Computed values

[r²SCAN] Cs2TiBr5I [I4mm]: unit cell volume (18 atoms) = 664.4 Å³
[GGA-PBEsol] Cu3O2Se [P-6m2, no. 187]: volume of the conventional unit cell (12 atoms) = 160.1 Å³
[PBEsol+D3] ordered Al0.25Ga0.75SF [P3m1, no. 156]: unit cell volume (12 atoms) = 223.9 Å³
[r²SCAN] TiCrC2 [R-3m, no. 166]: unit cell volume (hexagonal axes) = 113.2 Å³, number of atoms in the cell = 12